Formula & Symmetry & Method & Result \\
\hline
Al5NiCo2 & I4mm & DFT (PBEsol) & unit cell volume (16 atoms) 198.6 Å³ \\
indium antimonate (InSbO4) & P-42_1m & optB86b-vdW & unit cell volume (12 atoms) 149.8 Å³ \\
Ni3Pd2Co & Amm2 & PET-OMat-S (machine-learned potential) & unit cell volume 149.0 Å³; number of atoms in the cell 12 \\
silver (Ag) & C2/m & rVV10 & unit cell volume 36.29 Å³; number of atoms in the cell 2 \\
HgPb3O4 & P4/mmm & rVV10 & volume of the conventional unit cell 141.7 Å³; number of atoms in the cell 8; volume per atom 17.71 Å³ \\
CrVO2(OH)2 & C2/m & r2SCAN+U+rVV10 & conventional cell volume 141.8 Å³; number of atoms in the cell 16 \\
Ti5Hg3B4CN & P3m1 & r2SCAN meta-GGA & unit cell volume 175.1 Å³; number of formula units Z 1 \\
AuNb & P4/mmm & DFT (PBE) & cell volume (2 atoms) 36.18 Å³ \\
GaFeMn6N2 & Fm-3m & r2SCAN meta-GGA & unit cell volume 484.4 Å³; number of formula units Z 4 \\
LaMgAuGe2 & I-4m2 & r2SCAN meta-GGA & unit cell volume 211.7 Å³; number of atoms in the cell 10; volume per atom 21.17 Å³ \\
Mo6WTa & Pm & PET-OMAD-S (machine-learned potential) & cell volume V (Z = 1) 125.0 Å³ \\
CuPdCaGe2 & I-4m2 & SevenNet-0 (machine-learned potential) & unit cell volume (Z = 2) 184.9 Å³; volume per atom 18.49 Å³ \\
Nb4AgLaO12 & Pm & r2SCAN meta-GGA & unit-cell volume (Z = 1) 244.3 Å³ \\
potassium dithioferrate (KFeS2) & C2/c & r2SCAN meta-GGA & cell volume (16 atoms) 400.2 Å³ \\
Fe6Sc2Ge3 & P-62m & r2SCAN meta-GGA & unit cell volume 164.4 Å³; number of atoms in the cell 11 \\
B2 NiMn & Pm-3m & DFT (PBE) & cell volume V (2 atoms) 25.21 Å³ \\
ScAu & Pm-3m & MS2 & unit cell volume (Z = 1) 38.28 Å³ \\
CoNiSi2 & Pmn21 & DFT (PBE) & unit cell volume 95.68 Å³; number of formula units Z 2; volume per atom 11.96 Å³ \\
Ga4Co2MgGe & P2 & rev-vdW-DF2 & unit cell volume 253.3 Å³; number of atoms in the cell 16 \\
ordered MnGa0.5Al0.5 & Pmmm & r2SCAN meta-GGA & unit cell volume (4 atoms) 56.08 Å³; volume per atom 14.02 Å³ \\
SrBa2SeO6 & Fm-3m & r2SCAN meta-GGA & unit cell volume 588.0 Å³; number of atoms in the cell 40 \\
HgBe2S2Te & P3m1 & r2SCAN meta-GGA & cell volume V (Z = 2) 246.8 Å³ \\
Mg2PdFeN & P4/mmm & DFT (PBEsol) & unit cell volume 64.90 Å³; number of formula units Z 1; volume per atom 12.98 Å³ \\
NbHfBa2O6 & P4/mmm & r2SCAN meta-GGA & volume of the unit cell (Z = 1) 141.9 Å³; volume per atom 14.19 Å³ \\
Zr3O2 & R-3c & MACE-MPA-0 (machine-learned potential) & unit cell volume (hexagonal axes, 30 atoms) 447.9 Å³ \\
Cu4Ni5Rh & P4/mmm & DFT (PBEsol) & cell volume 111.0 Å³; number of atoms in the cell 10 \\
NbCo2 & C2/m & r2SCAN+rVV10 & unit cell volume 158.0 Å³; number of formula units Z 4 \\
chalcopyrite magnesium silicon arsenide & - & DFT-LDA & cell volume (16 atoms) 366.5 Å³; volume per atom 22.91 Å³ \\
GaAl2P3 & Cc & GFN1-xTB (tight binding) & unit cell volume 522.1 Å³; number of formula units Z 4 \\
Cu2PbCaAs2F2 & Imma & DFT (PBEsol) & unit cell volume 546.5 Å³; number of formula units Z 4 \\
InMg5Y4 & C2/m & r2SCAN meta-GGA & cell volume 526.4 Å³; number of atoms in the cell 20 \\
zirconium tetrachloride (ZrCl4) & P2/c & SevenNet-l3i5+D3(BJ) (machine-learned potential) & unit cell volume (Z = 2) 276.6 Å³; volume per atom 27.66 Å³ \\